formula & system & method & remark & result \\
\hline
hexagonal La(0001)/hexagonal MoS$_2$(0001) Schottky contact & - & r²SCAN+rVV10 with HSE06 band edges & this method failed a lab check: a barrier's change between two metals on one substrate & electron Schottky barrier 0.492 eV; hole Schottky barrier 0.954 eV \\
CoSi(100)/ZnGa$_2$O$_4$(100) Schottky contact & - & r²SCAN+rVV10 with HSE06 band edges & this method failed a lab check: a barrier's change between two metals on one substrate & electron Schottky barrier 1.13 eV; hole Schottky barrier 3.29 eV \\
monolayer MoTe2 on Cu3Au(111) & - & r²SCAN+rVV10 with HSE06 band edges & this method failed a lab check: a barrier's change between two contacts, against spectra & electron Schottky barrier 0.542 eV; hole Schottky barrier 0.834 eV \\
Hf$_2$Ni contact to diamond(001) & - & r²SCAN with HSE06 band edges & this method failed its lab check & electron Schottky barrier 4.24 eV; hole Schottky barrier 1.06 eV \\
Au$_3$Zn contact to 4H-SiC(0001) & - & r²SCAN with HSE06 band edges & this method failed its lab check & electron Schottky barrier 1.54 eV; hole Schottky barrier 1.60 eV \\
MgAu(100)/ZnSb$_2$O$_6$(100) Schottky contact & - & r²SCAN+rVV10 with HSE06 band edges & this method failed a lab check: a barrier's change between two metals on one substrate & electron Schottky barrier -0.09 eV; hole Schottky barrier 2.90 eV \\
ScCo contact to 6H-SiC(000-1) & - & r²SCAN with HSE06 band edges & this method failed its lab check & electron Schottky barrier 1.76 eV; hole Schottky barrier 1.15 eV \\
YRh2 on 4H-SiC(000-1) & - & r²SCAN with HSE06 band edges & this method failed its lab check & electron Schottky barrier 1.33 eV; hole Schottky barrier 1.80 eV \\
Pm-3m ScAl3(110) on C2/c ZrMo2O8(001) & - & r²SCAN+rVV10 with HSE06 band edges & this method failed a lab check: a barrier's change between two metals on one substrate & electron Schottky barrier 0.38 eV; hole Schottky barrier 3.95 eV \\
Zr(0001)/Mg-terminated KMgF$_3$(001) interface & - & r²SCAN+rVV10 with HSE06 band edges & - & electron Schottky barrier 3.27 eV \\
Ir(001)/Ta$_3$N$_5$(011) interface & - & r²SCAN+rVV10 with HSE06 band edges & - & electron Schottky barrier 0.48 eV \\
Ti5Si3 on AlGaSb2(110) & - & r²SCAN with HSE06 band edges & this method failed a lab check: a barrier's change between two contacts on one III–V crystal; this method failed a lab check: a barrier's change between two nitrides or other such compounds on Si or Ge & electron Schottky barrier 0.27 eV; hole Schottky barrier 0.58 eV \\
PtSe$_2$(0001)/SrV$_2$O$_6$(100) Schottky contact & - & r²SCAN+rVV10 with HSE06 band edges & this method failed a lab check: a barrier's change between two metals on one substrate & electron Schottky barrier 0.50 eV; hole Schottky barrier 3.71 eV \\
Tl(10-10)/ML GeS junction & - & r²SCAN+rVV10 with HSE06 band edges & this method failed a lab check: a barrier's change between two contacts, against spectra & electron Schottky barrier 0.719 eV; hole Schottky barrier 1.68 eV \\
Pb(001) on GeO2(101) (rutile structure) & - & r²SCAN+rVV10 with HSE06 band edges & - & electron Schottky barrier 0.63 eV \\
a-Sc$_{0.6}$Sn$_{0.4}$O$_{1.7}$ on 4H-SiC & - & r²SCAN with hybrid band edges & a learned potential made the glass; this method failed a lab check: barrier for electrons & conduction band offset of Sc$_{0.6}$Sn$_{0.4}$O$_{1.7}$ with respect to 4H-SiC -0.397 eV \\
CuAl contact to H-terminated diamond(110) & - & r²SCAN with HSE06 band edges & this method failed its lab check & electron Schottky barrier 4.92 eV; hole Schottky barrier 0.38 eV \\
a-B$_{0.7}$Ba$_{0.3}$O$_{1.35}$ on GaN & - & r²SCAN with hybrid band edges & a learned potential made the glass; this method failed a lab check: barrier for electrons & conduction band offset of B$_{0.7}$Ba$_{0.3}$O$_{1.35}$ with respect to GaN 2.88 eV \\
Hf$_2$Pd contact to Si(110) & - & r²SCAN with HSE06 band edges & this method failed its lab check & electron Schottky barrier 0.31 eV; hole Schottky barrier 0.81 eV \\
MgGa$_2$ contact to 6H-SiC(000-1) & - & r²SCAN with HSE06 band edges & this method failed its lab check & electron Schottky barrier 1.88 eV; hole Schottky barrier 1.03 eV \\
Ge in place of Si at the interface of C49-TiSi2(021) on Si(110) & 1.19×10¹⁴ per cm² & DFT (r2SCAN) & an idealized interface; this method failed its lab check & n-type Schottky barrier Φ$_{Bn}$ 0.40 eV; barrier height for hole injection from the contact 0.38 eV \\
P63/mmc V2AlC(10-10) on P3m1 CuScS2(11-20) & - & r²SCAN+rVV10 with HSE06 band edges & this method failed a lab check: a barrier's change between two metals on one substrate & electron Schottky barrier 0.57 eV; hole Schottky barrier 1.28 eV \\
YSe contact to AlGaN$_2$(000-1) & - & r²SCAN with HSE06 band edges & this method failed its lab check & electron Schottky barrier 1.21 eV; hole Schottky barrier 2.98 eV \\
V$_3$Ge contact to Si(111) & - & r²SCAN with HSE06 band edges & - & electron Schottky barrier 0.451 eV; hole Schottky barrier 0.668 eV \\
Ti$_5$Si$_3$(10-10)/triclinic HfZrO$_4$(001) [baddeleyite (001)] Schottky contact & - & r²SCAN+rVV10 with HSE06 band edges & this method failed a lab check: a barrier's change between two metals on one substrate & electron Schottky barrier 0.80 eV; hole Schottky barrier 4.57 eV \\
PtSn(10-10)/ZrGeTe$_4$(010) Schottky contact & - & r²SCAN+rVV10 with HSE06 band edges & this method failed a lab check: a barrier's change between two metals on one substrate & electron Schottky barrier 0.35 eV; hole Schottky barrier 0.29 eV \\
WSi$_2$ contact to Si(110), with Se segregation & - & r²SCAN with HSE06 band edges & this method failed its lab check & electron Schottky barrier 0.25 eV; hole Schottky barrier 0.87 eV \\
Al contact to BP(001) & - & r²SCAN with HSE06 band edges & this method failed a lab check: a barrier's change between two contacts on one III–V crystal; this method failed a lab check: a barrier's change between two nitrides or other such compounds on Si or Ge & electron Schottky barrier 0.854 eV; hole Schottky barrier 1.09 eV \\
LaSn$_3$ contact to H-terminated diamond(110) & - & r²SCAN with HSE06 band edges & this method failed its lab check & electron Schottky barrier 4.85 eV; hole Schottky barrier 0.45 eV \\
CoS$_2$(100)/Ge(100) Schottky contact & - & r²SCAN+rVV10 with HSE06 band edges & this method failed a lab check: a barrier's change between two metals on one substrate & electron Schottky barrier 0.98 eV; hole Schottky barrier -0.31 eV \\
NiAl(110)/ML SnS junction & - & r²SCAN+rVV10 with HSE06 band edges & this method failed a lab check: a barrier's change between two contacts, against spectra & electron Schottky barrier 0.932 eV; hole Schottky barrier 1.205 eV \\
TiB$_2$ contact to ZnTe(110) & - & r²SCAN with HSE06 band edges & this method failed a lab check: a barrier's change between two contacts on one III–V crystal; this method failed a lab check: a barrier's change between two nitrides or other such compounds on Si or Ge & electron Schottky barrier 1.03 eV; hole Schottky barrier 0.929 eV \\